1. PtSrTeO6 [P312]: r²SCAN unit cell volume (9 atoms) 128.1 Å³
2. CsSbF6 [R-3]: r²SCAN (remark: doubtful) unit cell volume (hexagonal axes) 426.5 Å³, number of formula units Z 3
3. TaW3S8 [Pmm2]: r2SCAN+D3(BJ) unit cell volume (12 atoms) 219.1 Å³
4. ZnO [F-43m]: r2SCAN+rVV10 unit cell volume (8 atoms) 93.52 Å³
5. Fe4Ni [Fmmm]: r²SCAN volume of the conventional unit cell 230.4 Å³, number of atoms in the cell 20
6. strontium lead tin sulfide (Sr4PbSnS6) [C2/m]: PET-MAD-S 1.6 (machine-learned potential) cell volume V 650.0 Å³, number of formula units Z 2
7. infinite-layer CuBaO2: OFR2 volume of the unit cell (4 atoms) 59.15 Å³
8. hafnium molybdenum ruthenium silicide (Hf2MoRu3Si3) [Amm2]: BLYP unit cell volume 286.9 Å³, number of formula units Z 2
9. In3NPAs [P3m1]: revPBE volume of the conventional unit cell (Z = 1) 148.9 Å³, volume per atom 24.81 Å³
10. titanium platinum nitride (Ti2PtN) [R-3m]: r²SCAN volume of the unit cell (hexagonal axes, 12 atoms) 151.9 Å³, volume per atom 12.66 Å³
11. Hf-Pd-Ni-Al compound HfPdNiAl [P63mc]: r²SCAN unit cell volume (8 atoms) 123.9 Å³, volume per atom 15.49 Å³
12. C2H7N3O2 [P-1]: HSE06+D3 cell volume V (28 atoms) 217.3 Å³
13. barium lead oxide (Ba3PbO4) [Cmmm]: HSE unit-cell volume (Z = 2) 323.7 Å³, volume per atom 20.23 Å³
14. K2Ni(OH)6 [R-3]: GGA-PBE unit-cell volume (hexagonal axes) 452.7 Å³, number of atoms in the cell 45
15. Heusler FeCo2Si: MACE-MPA-0 (machine-learned potential) cell volume V 177.0 Å³, number of formula units Z 4, volume per atom 11.07 Å³
16. Ta4MnC2S4 [P2/m]: r2SCAN+rVV10 cell volume V (Z = 1) 167.0 Å³
17. Tb-Cr-Cd compound TbCr9Cd2 [P4/mbm]: GGA-PBE volume of the conventional unit cell (Z = 2) 360.0 Å³
18. PtWS3Te [P3m1]: rev-vdW-DF2 volume of the conventional unit cell (6 atoms) 122.0 Å³
19. hafnium tin selenide (HfSnSe4) [P2/m]: PBE+D3(BJ) cell volume (Z = 1) 151.0 Å³
20. Ca-Pd-Au compound CaPd2Au4 [I4/mmm]: PET-MAD-S 1.6 (machine-learned potential) cell volume V 262.4 Å³, number of formula units Z 2
21. rubidium hafnium selenide (Rb2HfSe3) [C2/c]: r2SCAN+rVV10 volume of the conventional unit cell 804.7 Å³, number of formula units Z 4
22. MgCN2 [I-4m2]: r2SCANh conventional cell volume (Z = 2) 110.9 Å³, volume per atom 13.86 Å³
23. Sr4Pb4FeAl3V4O24 [P-43m]: HSE conventional cell volume (40 atoms) 446.4 Å³
24. LuLaNSeF [C2/m]: r2SCAN+SOC unit-cell volume 408.4 Å³, number of formula units Z 4
25. Hg2Mg2SeS3 [Pm]: r²SCAN cell volume 201.0 Å³, number of formula units Z 1
26. Ca [I4/mmm]: r²SCAN unit cell volume (2 atoms) 86.52 Å³
27. chalcopyrite BeSiP2: HSE unit cell volume 265.3 Å³, number of atoms in the cell 16
28. IrCoRu2Mo2Si6 [Fmm2]: r2SCAN+SOC unit cell volume (Z = 4) 726.0 Å³
29. LiSbS2 [P4/mmm]: vdW-DF-C09 conventional cell volume 80.51 Å³, number of atoms in the cell 4
30. NaSbTeO6 [P312]: r²SCAN volume of the unit cell 120.9 Å³, number of atoms in the cell 9
31. HgAu2GeTe4 [I-42m]: PET-MAD-S 1.6 (machine-learned potential) unit cell volume 507.0 Å³, number of atoms in the cell 16, volume per atom 31.69 Å³
32. Cd2SiF8 [C2/m]: r²SCAN unit cell volume (22 atoms) 275.6 Å³